1. Ti7Ni6 (R-3m): PBEsol elastic constant C$_{33}$ 248.8 GPa, elastic constant C$_{44}$ 56.34 GPa, ν (Hill average) 0.303, longitudinal sound speed in the polycrystalline material 6.385 km/s, aggregate shear-wave velocity V$_S$ 3.393 km/s, Debye temperature from elastic constants 477.7 K